Calculated properties

1. Ba₆SnSiO₂ (No. 123): SevenNet-l3i5 (machine-learned potential) volume of the conventional unit cell 328.2 Å³, number of formula units Z 1, volume per atom 32.82 Å³
2. YInOS2 (P4/nmm): MACE-MPA-0 (machine-learned potential) volume of the conventional unit cell 198.2 Å³, number of atoms in the cell 10
3. BaAsF (No. 63): HSE06 volume of the conventional unit cell 291.6 Å³, number of formula units Z 4, volume per atom 24.30 Å³
4. HfZrTi2Si4 (Pmm2): MACE-MPA-0 (machine-learned potential) volume of the conventional unit cell (8 atoms) 130.5 Å³
5. CdI2-type PdTe₂: BLYP volume of the conventional unit cell (3 atoms) 84.89 Å³, volume per atom 28.30 Å³
6. TiGaSb (No. 129): r2SCAN volume of the conventional unit cell (Z = 2) 115.6 Å³, volume per atom 19.27 Å³
7. Co10FeCu (Cm): PET-OMat-S (machine-learned potential) volume of the conventional unit cell (24 atoms) 261.9 Å³, volume per atom 10.91 Å³
8. CuUO₂Cl₄ (No. 2): r2SCAN volume of the conventional unit cell (Z = 1) 181.6 Å³